crystal, space group, method, remark, formation energy from the elements [eV per atom], experimental value
LiMg8Mn2ScV3O15, "Cm, no. 8", r2SCAN+U, -, -2.74, -
LiCaAlBi2, "P2/m, no. 10", hybrid DFT (HSE06), -, -0.56, -
Zr3Co4Ge4, Immm, hybrid DFT (HSE06), -, -0.48, -
Y3GaAl2, "P-3m1, no. 164", DFT (r2SCAN), -, -0.50, -
AgIn8, "I4/mmm, no. 139", PET-OMAD-S (machine-learned potential), -, 0.03, -
Cu3GaO3, "P1, no. 1", DFT (r2SCAN), -, -1.04, -
LuLi2Ag3, "P-3m1, no. 164", SOGGA, -, -0.14, -
AgInTe2, Pca21, DFT (PBEsol), -, -0.16, AgInTe2 (I-42d): formation enthalpy -123 kJ/mol
KBa5Fe7O16, I-4, r2SCAN+U, -, -2.22, -
Rh2In2Sn, "P-3m1, no. 164", DFT (r2SCAN), -, -0.48, -
YLu3W4N12, "C2, no. 5", DFT (r2SCAN), -, -1.21, -
Zr2ZnN, "Cmcm, no. 63", optPBE-vdW, -, -1.11, -
Mg2Mo3O8, P63mc, DFT (r2SCAN), -, -2.43, -
ordered HfS0.5SeTe0.5, "P3m1, no. 156", TM, doubtful: it includes the strain energy of another functional's geometry, -1.31, -
Sr2Ho3Ir4Ge10, P4/mbm, DFT (r2SCAN), -, -0.77, -
NiWS4, "P2/c, no. 13", DFT (r2SCAN), -, -0.42, -
beta′-AgZn, "Pm-3m, no. 221", DFT (r2SCAN), -, -0.03, "formation enthalpy -6.27 kJ/mol (β-brass (B2), 298 K)"
Ca2Rh5InB2, "P4/mbm, no. 127", DFT (r2SCAN), -, -0.65, -
ThHf3Zr4O16, "I-4m2, no. 119", hybrid DFT (HSE06), -, -3.60, -
Tl2POF5, I4mm, r2SCAN+rVV10, -, -2.34, -
InSH, "Pm, no. 6", PET-OMAD-S+D3(BJ) (machine-learned potential), doubtful: it relaxed to a cell whose proportions differ from the given one's by over 8%, -0.37, -
Sc2VRh5B2, "P4/mbm, no. 127", DFT (r2SCAN), -, -0.82, -
Pb3SnTe4, "Pm-3m, no. 221", r2SCAN+rVV10, -, -0.43, -
CaMgPtGa, "C2/m, no. 12", DFT (r2SCAN), -, -0.77, -